## CeNi₂Sb₂ (P4/nmm, no. 129)
DFT (r2SCAN) results
Ce 5d orbital occupancy per atom: 2.3
cerium 5d band centre (filled states only, Fermi level at zero): -2.79 eV
Ce 4f orbital occupancy per atom: 1.2
cerium 4f band centre (filled states only, Fermi level at zero): -0.44 eV
Ni 3d orbital occupancy per atom: 9.0
nickel 3d band centre (filled states only, Fermi level at zero): -1.96 eV

## Os(0001) coating on SnO2-terminated BaSnO₃(001)
r²SCAN+rVV10 results
remark: this method failed a lab check: a work of adhesion's change between two substrates
work of separation W_sep: 2.40 J/m2
effective work of adhesion min(W_sep, 2γ_metal): 2.40 J/m2
Young–Dupré contact angle: 110 °

## GaH₄Br (P1, no. 1)
hybrid DFT (HSE06) results
theoretical band gap: 3.7 eV

## Ga5Al2P3Sb4 (R3m)
hybrid DFT (HSE06) results
average volume per atom: 25 Å³ per atom

## Cu₂HgSiS₄ (I-4, no. 82)
hybrid DFT (HSE06) results
theoretical band gap: 2.0 eV

## Cu₂InGaTe₄ (I-4, no. 82), +0.75% biaxial strain in the (110) plane
MACE-MPA-0 (machine-learned potential) results
frequency of the lowest Γ-point optical mode (negative values denote imaginary frequencies): 55.18 cm⁻¹

## ZrSeS (P2₁/m, no. 11), at 600 K
r²SCAN+rVV10 results
lattice thermal conductivity along the a axis within a single 100 nm grain: 3.5 W/mK
intragranular κ_lat along the b axis (grain size 100 nm): 3.8 W/mK
lattice thermal conductivity along the c axis within a single 100 nm grain: 0.71 W/mK

## FeAu (P4/mmm)
DFT (r2SCAN) results
average volume per atom: 15 Å³ per atom

## Al₃O₃N (R-3m, no. 166)
DFT (r2SCAN) results
vibrational free energy at 50 K: 93 meV/atom
vibrational free energy at 100 K: 93 meV/atom
vibrational free energy at 200 K: 90 meV/atom
vibrational free energy at 298 K: 82 meV/atom
vibrational free energy at 600 K: 27 meV/atom
vibrational free energy at 1000 K: -98 meV/atom

## Ca₂MnTaO₆ (P2₁/c, no. 14)
r²SCAN+U shifted to the HSE06 gap results
theoretical absorption onset relative to the band gap: 0.57 eV
lowest photon energy with direct absorption coefficient α_dir ≥ 10 μm⁻¹: 4.15 eV
589 nm absorption coefficient due to k-conserving transitions: 0.00 per μm
maximum theoretical PV efficiency for a 0.5-micrometer-thick absorber (direct absorption only): 8.9 %

## Ag₅Ga₂Sn₂ (P-1, no. 2)
DFT (r2SCAN) results
average volume of silver atoms by Bader partitioning: 19.1 Å³
average volume of gallium atoms by Bader partitioning: 16.7 Å³
average volume of tin atoms by Bader partitioning: 24.5 Å³

## copper indium telluride (CuInTe₂) (I-42d, no. 122), Cu 2p3/2 photoelectron line
hybrid DFT (HSE06) results
core-level-to-VBM binding energy difference: 930.08 eV

## SiO₂/Si₁₋ₓGeₓ (x = 0.25) (001) junction
r²SCAN+rVV10 results
remark: not checked against measurements
static εzz of the film (z along the normal): 3.73

## PtSeTe/HfSe₂ van der Waals heterostructure
r²SCAN+rVV10 with HSE06 band edges results
remark: unreliable, as it has next to no gap
CBO (PtSeTe − HfSe₂): 0.930 eV

## Ba₂Mn₃Sb₂O₂ (I4/mmm, no. 139)
DFT (r2SCAN) results
net spin moment: 0.0 μB/atom

## Hf/Ga₂AsP(110) interface
DFT (r2SCAN) results
areal energy density of the interface: -0.75 J/m2

## Ca₅FeO₆ (C2/m, no. 12)
r²SCAN+U results
max. phonon frequency: 576 cm⁻¹
highest long-wavelength LO phonon frequency ωLO: 576 cm⁻¹
average phonon frequency: 292 cm⁻¹
Debye temperature from the first moment of the phonon density of states: 561 K
largest frequency gap in the phonon band structure: 0 cm⁻¹
phonon zero-point energy EZP: 54.4 meV/atom

## a-Fe–Co–B (67 at.% Fe, 11 at.% Co and 22 at.% B)
DFT (r2SCAN) results
remark: a learned potential made the glass
density: 7.437 g cm⁻³
average number of nearest neighbors per atom: 12.16
average distance between bonded atoms: 2.449 Å
energy of formation ΔEf: 0.003 eV atom⁻¹

## V₂PdN (R3m, no. 160)
DFT (r2SCAN) results
σ_abs/V for a small spherical nanoparticle in water at λ = 400–700 nm: 12 μm²/μm³
σ_abs/V for a small spherical nanoparticle in water at λ = 700–1350 nm: 3.3 μm²/μm³

## Nb₅O₁₂F (Pmma, no. 51)
hybrid DFT (HSE06) results
theoretical band gap: 3.1 eV

## Na₂LiHgF₆ (P1, no. 1)
r²SCAN shifted to the HSE06 gap results
refractive index n (λ → ∞): 1.75
electronic dielectric constant: 3.05
refractive index at 589 nm: 1.76
double refraction at long wavelengths: 0.360
birefringence at a wavelength of 589 nm: 0.774
lowest photon energy with direct absorption coefficient α_dir ≥ 1 μm⁻¹: 1.68 eV

## ErPtZn (Pnma, no. 62)
DFT (r2SCAN) results
elastic stiffness constant C44: 60.6 GPa
elastic stiffness constant C55: 29.4 GPa
elastic stiffness constant C66: 41.6 GPa

## Y₂NiCuC (P4/mmm, no. 123)
DFT (r2SCAN) results
main component Vzz of the EFG tensor at Y: -16.9 ×10²¹ V/m²
ηQ(Y): 0.12
main component Vzz of the EFG tensor at Ni: -5.99 ×10²¹ V/m²
ηQ(Ni): 0.00
magnitude of the Ni quadrupole coupling constant: 23.5 MHz
highest NQR transition frequency for Ni: 11.7 MHz

## K₂CdPb (Cmcm, no. 63), (0 0 1)-oriented surface, outermost layer K₂Pb, subsurface Cd, from the bulk band edges
hybrid DFT (HSE06) results
E_vac − E_CBM: 2.6 eV